r²SCAN run on Zr2CuZn [P4/mmm] finished: compression modulus = 118 GPa
PET-OMAD-S (machine-learned potential) run on Sc-Rh-Pt compound Sc₃Rh₂Pt [P4/mmm, #123] finished: compression modulus = 140 GPa